SeTe4Zn5 (space group #44); r²SCAN; volume of the conventional unit cell: 546.4 Å³; number of formula units Z: 2
Mg2Pb3S3Se2 (space group #160); PET-OMAD-S (machine-learned potential); volume of the conventional unit cell (hexagonal axes, Z = 3): 701.9 Å³
ZrWMo (space group Imma); r²SCAN; volume of the conventional unit cell: 220.6 Å³; number of atoms in the cell: 12
HfTiN2 (space group Cm); GGA-PBEsol; volume of the conventional unit cell: 250.1 Å³; number of atoms in the cell: 24; volume per atom: 10.42 Å³
Al2FeMn3V2 (space group #69); MACE-MPA-0 (machine-learned potential); volume of the conventional unit cell (Z = 4): 390.7 Å³
fcc calcium metal; B3LYP; volume of the conventional unit cell (4 atoms): 173.7 Å³
GeVAsO6 (space group P312); PET-OMat-S (machine-learned potential); volume of the conventional unit cell (9 atoms): 105.6 Å³
AgBaMg (space group #129); SevenNet-l3i5 (machine-learned potential); volume of the conventional unit cell: 191.5 Å³; number of formula units Z: 2; volume per atom: 31.92 Å³